Calculations on LaY2Mg9 (R-3m) with r²SCAN yield a unit-cell volume (hexagonal axes, Z = 3) of 941.4 Å³ and a volume per atom of 26.15 Å³.
With GGA-PBEsol, we obtain for IrAl2 intermetallic (Immm) a cell volume of 83.91 Å³ and a number of atoms in the cell of 6.
Calculations on Ta7NbPt2 intermetallic (Amm2) with r²SCAN yield a volume of the conventional unit cell of 348.3 Å³ and a number of formula units Z of 2.
Calculations on Rb2MnVF6 (Fm-3m) with GGA-PBE yield a unit cell volume (40 atoms) of 616.4 Å³.
With r²SCAN+rVV10, we obtain for Rb2OsO4 (I4/mmm) a cell volume V of 212.7 Å³ and a number of atoms in the cell of 14.
With HSE, we obtain for CsLiMoP2 (I-4m2) a unit cell volume (Z = 2) of 245.1 Å³.
Calculations on tapiolite-(Mn) (MnTa2O6) with r²SCAN yield a cell volume V (18 atoms) of 211.5 Å³.
Calculations on TaCo5 (C2/m) with r²SCAN+rVV10 yield a cell volume V of 139.5 Å³, a number of atoms in the cell of 12 and a volume per atom of 11.63 Å³.